[DFT-r2SCAN] Ga2Gd3 (space group P4/mbm) (remark: the magnetic order is undecided): total spin moment per formula unit = 0.00 μB
[r²SCAN+rVV10] Th4GeAs3 (space group Pm-3m): net moment = 0.00 μB/formula unit
[DFT-r2SCAN] Ba2AmZrO6 (space group P4/mmm): magnetic moment = 0.00 μB per formula unit
[DFT-r2SCAN] Y2TeO6 (space group P212121): magnetic moment per formula unit = 0.00 μB
[DFT-r2SCAN] Al3Dy2Si2 (space group C2/m) (remark: 4f moments left out): magnetic moment per formula unit = 0.00 μB
[OFR2] Ni3W (space group Pm-3m) (remark: another spin order may be lower): total spin moment = 1.78 μB per formula unit
[DFT-r2SCAN] TcTiCa2O6 (space group P21/c): magnetic moment = 0.00 μB per formula unit
[DFT-r2SCAN] Pb3Tl2Rh6Na2 (space group P3m1): magnetic moment = 0.00 μB/formula unit
[DFT-PBEsol] MoSr2Li2N4 (space group P-1): magnetic moment = 0.00 μB per formula unit
[DFT-r2SCAN] TaTiAlO6 (space group P42nm): net moment = 0.00 μB per formula unit
[DFT-PBE] NpPdTe (space group P63/mmc): magnetic moment per formula unit = 4.93 μB
[DFT-r2SCAN] Al2Pt2Y (space group I4/mmm): total magnetic moment = 0.00 μB per formula unit
[r²SCAN+rVV10] CsK2As (space group Fm-3m): net moment per formula unit = 0.00 μB
[DFT-r2SCAN] BePd3Sc3Si2 (space group P-62m): net moment per formula unit = 0.00 μB
[r²SCAN+rVV10] CuNiV2O7 (space group Cc) (remark: another spin order may be lower): total spin moment = 3.00 μB per formula unit
[r²SCAN+rVV10] YLaAs4 (space group Cc): magnetic moment = 0.00 μB/formula unit
[PBEsol+SOC] Mn5Pt (space group Cmmm) (remark: doubtful; another spin order may be lower): magnetic moment = 2.23 μB/formula unit
[r²SCAN+rVV10] Sn2SrS3 (space group Imm2): total spin moment = 0.00 μB per formula unit
[r²SCAN+U] spinel Rh2MgO4: magnetic moment per formula unit = 0.00 μB
[DFT-HSE06] CuHgZnAlSe4 (space group I-4): magnetic moment = 0.00 μB per formula unit
[DFT-HSE06] MgLu2S4 (space group Pnma): net magnetic moment = 0.00 μB per formula unit
[DFT-r2SCAN] AlLuF6 (space group P42/mcm): total spin moment per formula unit = 0.00 μB
[DFT-r2SCAN] CuCrCaAs2 (space group I-4m2): total magnetic moment = 3.0 μB/formula unit
[r²SCAN+rVV10] Nd3NaTe4 (space group P63/mmc) (remark: 4f moments left out): net moment per formula unit = 0.00 μB